SrAg2Pt in #63 by HSE06 hybrid DFT => unit cell volume (16 atoms) 361.9 Å³, volume per atom 22.62 Å³